Crystal; Symmetry; Theory; Remark; Result
BaAg2SiO3Se; Cmm2; PBEsol; -; volume of the conventional unit cell (32 atoms) 559.2 Å³
MgSc2Au4In; R-3m; r2SCAN; -; "volume of the conventional unit cell (hexagonal axes) 450.3 Å³; number of formula units Z 3; volume per atom 18.76 Å³"
orthorhombic PtPdFr2O4; Amm2; HSE06; -; "volume of the conventional unit cell 415.8 Å³; number of formula units Z 2"
Sb4Se3Te3; Cm; PBE+D3(BJ); -; "volume of the conventional unit cell 570.8 Å³; number of formula units Z 2; volume per atom 28.54 Å³"
orthorhombic Cd3Hg2Se4Te; Imm2; PBEsol; -; "volume of the conventional unit cell 593.1 Å³; number of formula units Z 2"
tetragonal Mg5S4Te; I-4; LDA; -; volume of the conventional unit cell (20 atoms) 483.4 Å³
tetragonal Al5P2As3; I-4m2; PET-MAD-S 1.6 (machine-learned potential); -; "volume of the conventional unit cell 438.7 Å³; number of formula units Z 2; volume per atom 21.93 Å³"
monoclinic AlSc2YN4; Pm; PBEsol; -; "volume of the conventional unit cell 107.2 Å³; number of formula units Z 1"
Mg5SSeTe3; R3m; r2SCAN; -; "volume of the conventional unit cell (hexagonal axes) 894.9 Å³; number of formula units Z 3; volume per atom 29.83 Å³"
triclinic Mo3K6RbO13; P-1; r2SCAN+U; -; volume of the conventional unit cell (46 atoms) 884.1 Å³
monoclinic ZnCdPb2SnSe5; Cm; PET-OMat-S (machine-learned potential); -; volume of the conventional unit cell (20 atoms) 540.5 Å³
MnSeO3; Pnma; r2SCANh; -; volume of the conventional unit cell (20 atoms) 244.4 Å³
reedmergnerite (NaSi3BO8); -; optB86b-vdW; -; "volume of the conventional unit cell 296.9 Å³; number of formula units Z 2"
monoclinic Cu2Li2O3; C2; r2SCAN+U; -; volume of the conventional unit cell (Z = 16) 1077 Å³
4H-silicon carbide; -; r2SCAN+D3(BJ); -; volume of the conventional unit cell (Z = 4) 81.85 Å³
cubic Ta2Ti; Fd-3m; AM05; doubtful; volume of the conventional unit cell (Z = 8) 440.7 Å³
C7H16N2O; P21212; r2SCAN+rVV10; -; "volume of the conventional unit cell 410.3 Å³; number of atoms in the cell 52; volume per atom 7.890 Å³"
orthorhombic Li2SiSe3; Cmc21; PET-OMAD-S (machine-learned potential); -; "volume of the conventional unit cell (24 atoms) 542.2 Å³; volume per atom 22.59 Å³"
rhombohedral Sn3Ti2C5; R3m; PBEsol; -; "volume of the conventional unit cell (hexagonal axes) 436.1 Å³; number of atoms in the cell 30"
Ti8Pt; I4/mmm; r2SCAN+D3(BJ)-ATM; -; "volume of the conventional unit cell (Z = 2) 294.6 Å³; volume per atom 16.37 Å³"
hexagonal V3S4 (trivanadium tetrasulfide); P63/m; r2SCAN; -; "volume of the conventional unit cell (Z = 2) 257.6 Å³; volume per atom 18.40 Å³"
orthorhombic Ca4SiO2; Pnma; r2SCAN; -; "volume of the conventional unit cell 558.6 Å³; number of formula units Z 4"
orthorhombic CoAuO3; Cmcm; PBE+U; -; "volume of the conventional unit cell 240.4 Å³; number of formula units Z 4"
rhombohedral CsHS (cesium hydrogen sulfide); R3m; SevenNet-0 (machine-learned potential); doubtful: it relaxed to a cell whose proportions differ from the given one's by over 8%; "volume of the conventional unit cell (hexagonal axes) 279.4 Å³; number of formula units Z 3"